r2SCAN and r2SCAN+rVV10 predicts that CuC2N3 (copper(I) dicyanamide) in #63 has a wavenumber of the highest-lying longitudinal polar phonon of 2394 1/cm. r2SCAN+U and HSE06 gives monoclinic FeAsO4 in P21/c a wavenumber of the highest-lying longitudinal polar phonon of 990 1/cm. r2SCAN and HSE06 predicts that Sr4RuO6 in R-3c has a wavenumber of the highest-lying longitudinal polar phonon of 596 1/cm. r²SCAN gives CrMgN4Sr2 in #59 a wavenumber of the highest-lying longitudinal polar phonon of 951 1/cm. r²SCAN predicts that Sr2B5O9(OH)·H2O in P1 has a wavenumber of the highest-lying longitudinal polar phonon of 3803 1/cm. r²SCAN gives Al4C2SSe in #82 a wavenumber of the highest-lying longitudinal polar phonon of 838 1/cm. r²SCAN predicts that tetragonal niobium oxide phosphate has a wavenumber of the highest-lying longitudinal polar phonon of 1227 1/cm. r²SCAN predicts that Mg2O7Te2 in #8 has a wavenumber of the highest-lying longitudinal polar phonon of 854 1/cm. r²SCAN gives Co4SnS8 in F-43m a wavenumber of the highest-lying longitudinal polar phonon of 387 1/cm. r²SCAN gives LaMg2N4Ta in #31 a wavenumber of the highest-lying longitudinal polar phonon of 844 1/cm. r²SCAN gives Ca8N4Pt in #216 a wavenumber of the highest-lying longitudinal polar phonon of 448 1/cm. r2SCAN+U and HSE06 predicts that Ba3FeNb2O9 in #12 has a wavenumber of the highest-lying longitudinal polar phonon of 785 1/cm. r²SCAN gives GaIrS2Sn in #8 a wavenumber of the highest-lying longitudinal polar phonon of 360 1/cm. PBEsol+U predicts that La2MgRhO6 in P21/c has a wavenumber of the highest-lying longitudinal polar phonon of 656 1/cm. r²SCAN gives Ba2Si3O8 (dibarium trisilicate) in #4 a wavenumber of the highest-lying longitudinal polar phonon of 1163 1/cm. r2SCAN and r2SCAN+rVV10 predicts that Ni2In-type dirubidium sulfide has a wavenumber of the highest-lying longitudinal polar phonon of 236 1/cm. r²SCAN predicts that In2O7P2 in #14 has a wavenumber of the highest-lying longitudinal polar phonon of 1254 1/cm. r²SCAN gives B2H10LiN2Na in #2 a wavenumber of the highest-lying longitudinal polar phonon of 3532 1/cm. r2SCAN and r2SCAN+rVV10 predicts that ZrGeTeSe3 in Cmc21 has a wavenumber of the highest-lying longitudinal polar phonon of 276 1/cm. r²SCAN predicts that Rb2Zn(H2P2O7)2·2H2O in #2 has a wavenumber of the highest-lying longitudinal polar phonon of 3492 1/cm. r2SCAN and r2SCAN+rVV10 gives Cd3BeSe4 in P-43m a wavenumber of the highest-lying longitudinal polar phonon of 446 1/cm. r2SCAN+U+rVV10 and HSE06 gives CdI2-type manganous iodide a wavenumber of the highest-lying longitudinal polar phonon of 201 1/cm. r2SCAN and HSE06 gives CuO8P2Sn in #11 a wavenumber of the highest-lying longitudinal polar phonon of 1253 1/cm. r2SCAN and r2SCAN+rVV10 predicts that BaAg2SiSe2S2 in C2 has a wavenumber of the highest-lying longitudinal polar phonon of 541 1/cm.